{"formula": "TiTa3B4", "sg": "Pmm2", "case": "ε_[001] = -1.2%, uniaxial", "xc": "PBEsol", "atomic volume [Å³ per atom]": 11}
{"formula": "ordered Ba0.5Sr0.5AgBi", "sg": "P-3m1", "xc": "r²SCAN+rVV10", "Im ε_inter at ħω = 0.5 eV": 5.1, "Im ε_inter at ħω = 0.75 eV": 4.9, "Im ε_inter at ħω = 1 eV": 5.7, "Im ε_inter at ħω = 1.25 eV": 7.3, "Im ε_inter at ħω = 1.5 eV": 7.6, "Im ε_inter at ħω = 2 eV": 23}
{"formula": "CsIn2Sn2Br7", "sg": "Imm2", "xc": "HSE06", "calculated minimum direct band gap [eV]": 1.84, "calculated E_g (with SOC) [eV]": 1.68, "calculated direct gap E_g,dir with spin-orbit coupling included [eV]": 1.68}
{"formula": "ZnTiN2", "sg": "I-42d", "case": "(101)-oriented surface, terminated by half a layer of N over Zn, from the bulk band edges", "xc": "HSE06", "surface ionization potential [eV]": 6.7}
{"formula": "CaNi4Cu8", "sg": "I4/mmm", "xc": "r2SCAN", "bandwidth of hyperbolic dispersion [eV]": 0.00, "interband ε_2 averaged over 800–2500 nm": 42}
{"formula": "NbMo", "sg": "P4/nmm", "xc": "r2SCAN", "unscreened free-carrier plasma energy ħω_p [eV]": 8.03, "minimum unscreened plasma energy over polarizations [eV]": 7.91, "ħω of the lowest plasmon [eV]": 11.07, "LSPR quality factor −ε′/ε″ (λ = 633 nm)": 0.14, "fraction of incident sunlight absorbed by an opaque specimen [%]": 32, "light transmittance τ_v of a 10 nm layer [%]": 15}
{"formula": "MgMnF4", "sg": "P2_1/c", "xc": "r²SCAN+U", "shear modulus G [GPa]": 39.9, "tensile modulus [GPa]": 105, "ν": 0.32, "ρ [g/cm^3]": 3.59, "modulus of hydrostatic compression [GPa]": 95.4, "universal anisotropy index A^U": 1.9}
{"formula": "beta-Mn3Al9Si", "case": "(0001)-oriented surface, terminated by Si over 3 Al", "xc": "r2SCAN", "workfunction [eV]": 4.5}
{"formula": "a-Si42.86N57.14", "case": "interstitial hydrogen atom, site-to-site average", "xc": "r2SCAN", "remark": "the same calculation in HSE06 failed its lab check in oxides; a learned potential made the glass", "(+/0) level relative to the valence band maximum [eV]": 1.99, "(0/−) level relative to the valence band maximum [eV]": 1.40, "(+/−) level relative to the valence band maximum [eV]": 1.69}
{"formula": "ordered Sn0.25Si0.75O2", "sg": "Pmmm", "xc": "LDA", "remark": "without LO-TO splitting", "ω_max(Γ) [cm-1]": 956}
{"formula": "Sr2Au2Ga", "sg": "C2/m", "xc": "r2SCAN", "electron occupation of the 5d subshell per gold atom": 9.8, "E_F-referenced center of mass of the occupied Au 5d partial DOS [eV]": -4.76, "electron occupation of the 4s subshell per gallium atom": 1.6, "E_F-referenced center of mass of the occupied Ga 4s partial DOS [eV]": -6.06, "electron occupation of the 4p subshell per gallium atom": 2.7, "E_F-referenced center of mass of the occupied Ga 4p partial DOS [eV]": -2.47}
{"formula": "CuSe3Br", "sg": "Pmna", "observed": "CuSe3Br (phase not stated): optical gap = 2.0 eV (single crystal, 298 K, approximate value, spectral reflectance)", "xc": "r²SCAN+D3", "calculated band gap [eV]": 1.1}
{"formula": "Ba4P", "sg": "Fdd2", "xc": "r²SCAN+rVV10", "plasma frequency [eV]": 0.58, "√⟨v_F²⟩ [×10⁵ m/s]": 1.72, "ρ_0λ product [×10⁻¹⁶ Ω m²]": 273, "smallest principal plasma frequency [eV]": 0.48, "plasma frequency along the direction where it is highest [eV]": 0.73, "figure of merit ρλ along the optimal transport axis [×10⁻¹⁶ Ω m²]": 210}
{"formula": "Y2C", "sg": "P6_3/mmc", "xc": "r2SCAN", "plasma frequency [eV]": 2.33, "√⟨v_F²⟩ [×10⁵ m/s]": 3.44, "ρ_0λ product [×10⁻¹⁶ Ω m²]": 32.0, "smallest principal plasma frequency [eV]": 2.10, "plasma frequency along the direction where it is highest [eV]": 2.43, "figure of merit ρλ along the optimal transport axis [×10⁻¹⁶ Ω m²]": 28.4}
{"formula": "Ag2CuSnS4", "sg": "I-42m", "xc": "r2SCAN", "atomic volume [Å³ per atom]": 22}
{"formula": "Fd-3m C(111) on P-3m1 ZrSe2(0001)", "xc": "r²SCAN+rVV10", "shortest interatomic distance across the interface [Å]": 1.99}